Calculated properties

compound & space group & functional & result \\
\hline
BaSr2Hf3O9 & P-3m1 & MACE-MPA-0 (machine-learned potential) & volume of the unit cell 216.3 Å³; number of formula units Z 1 \\
Cu2ZnSiSe2S2 & Pmn21 & DFT (r2SCAN) & volume of the unit cell (16 atoms) 311.0 Å³ \\
tetragonal CrGeSbO$_6$ & P$\bar{4}$2$_1$m, #113 & r2SCAN+U & volume of the unit cell (18 atoms) 187.4 Å³; volume per atom 10.41 Å³ \\
rhombohedral SrGe$_2$ & R$\bar{3}$m, #166 & DFT-PBEsol & volume of the unit cell (hexagonal axes) 233.5 Å³; number of atoms in the cell 9 \\
Sc2GaN3 & P-3m1 & DFT (r2SCAN) & volume of the unit cell (Z = 1) 64.20 Å³ \\
orthorhombic CsRbPtAs$_2$ & Cmcm, #63 & DFT (r2SCAN) & volume of the unit cell (20 atoms) 644.8 Å³; volume per atom 32.24 Å³ \\
orthorhombic YSc$_4$AlN$_6$ & Pmmm, #47 & vdW-DF3-opt2 & volume of the unit cell (Z = 1) 137.5 Å³; volume per atom 11.46 Å³ \\
monoclinic LiNb$_3$O$_8$ & P2$_1$/c, #14 & BLYP & volume of the unit cell (Z = 4) 590.9 Å³ \\
Rb2CdF2Br2 & I4/mmm & hybrid DFT (HSE06) & volume of the unit cell 369.7 Å³; number of atoms in the cell 14; volume per atom 26.41 Å³ \\
tetragonal Na$_2$ThTeO$_6$ & P4$_2$, #77 & DFT (r2SCAN) & volume of the unit cell (20 atoms) 275.6 Å³ \\
Be8GeSi7As4P12 & P1 & hybrid DFT (HSE06) & volume of the unit cell (32 atoms) 551.0 Å³; volume per atom 17.22 Å³ \\
tetragonal Cu$_2$InAuSn$_2$ & P$\bar{4}$m2, #115 & mBEEF & volume of the unit cell (6 atoms) 118.2 Å³; volume per atom 19.70 Å³ \\
trigonal Ni$_2$AuCuSn$_4$ & P$\bar{3}$1m, #162 & PET-OMat-S (machine-learned potential) & volume of the unit cell (24 atoms) 461.5 Å³; volume per atom 19.23 Å³ \\
hexagonal TlHf$_2$ZrS$_6$ & P$\bar{6}$2m, #189 & DFT (r2SCAN) & volume of the unit cell (Z = 2) 505.6 Å³ \\
orthorhombic SrMgGaAl$_2$ & Imm2, #44 & TPSS & volume of the unit cell (10 atoms) 227.3 Å³ \\
PrY3H6 & R-3m & r2SCANh & volume of the unit cell (hexagonal axes, 30 atoms) 441.3 Å³ \\
MgB2C2 & I4/mcm & DFT (r2SCAN) & volume of the unit cell (Z = 4) 182.2 Å³ \\
C12H13NO2 & P21 & r2SCAN+rVV10 & volume of the unit cell 499.5 Å³; number of atoms in the cell 56; volume per atom 8.920 Å³ \\
orthorhombic ZnBe$_2$Te$_3$ & Imm2, #44 & DFT (r2SCAN) & volume of the unit cell (12 atoms) 293.9 Å³ \\
tetragonal RhCuAl$_4$ & I422, #97 & MACE-MPA-0 (machine-learned potential) & volume of the unit cell (Z = 2) 182.8 Å³ \\
CuAu-ordered CuAlSe$_2$ & P$\bar{4}$m2, #115 & r2SCAN+D3(BJ) & volume of the unit cell (4 atoms) 84.35 Å³; volume per atom 21.09 Å³ \\
In2O3 & C2/m & r2SCAN+D4 & volume of the unit cell 364.7 Å³; number of atoms in the cell 30 \\
tetragonal Mo$_5$WCo$_2$ & P$\bar{4}$m2, #115 & EAM (force field) & volume of the unit cell 122.7 Å³; number of formula units Z 1 \\
trigonal NiAl$_2$ & P$\bar{3}$m1, #164 & SevenNet-l3i5 (machine-learned potential) & volume of the unit cell 42.21 Å³; number of atoms in the cell 3; volume per atom 14.07 Å³ \\